{"formula": "ScInTe3", "sg": "Cmc21", "case": "Ta on Sc's site", "xc": "the study of a defect in HSE06 (with r²SCAN+rVV10's lattice and size correction)", "defect's donor level by HSE06, below the conduction-band bottom [eV]": 0.76, "defect's deepest level by HSE06, from the nearer band edge [eV]": 0.38}
{"formula": "monoclinic YTa3N6", "sg": "P21/m, monoclinic", "case": "substitutional hafnium impurity at the yttrium site (Hf_Y)", "xc": "a hydrogen-like model (on r²SCAN's band mass)", "remark": "a hydrogen-like estimate", "defect's donor level by HSE06, below the conduction-band bottom [eV]": 0.00, "defect's deepest level by HSE06, from the nearer band edge [eV]": 0.00}
{"formula": "hexagonal CsF", "sg": "P63/mmc, hexagonal", "case": "substitutional barium impurity at the cesium site (Ba_Cs)", "xc": "a hydrogen-like model (on r²SCAN's band mass)", "remark": "a hydrogen-like estimate", "defect's donor level by HSE06, below the conduction-band bottom [eV]": 0.10, "defect's deepest level by HSE06, from the nearer band edge [eV]": 0.10}
{"formula": "tetragonal BaSi2S5", "sg": "I-42d, tetragonal", "case": "substitutional silver impurity at the barium site (Ag_Ba)", "xc": "the study of a defect in HSE06 (with r²SCAN's lattice and size correction)", "defect's donor level by HSE06, below the conduction-band bottom [eV]": 3.30, "defect's acceptor level by HSE06, above the valence-band top [eV]": 0.59, "defect's deepest level by HSE06, from the nearer band edge [eV]": 0.59}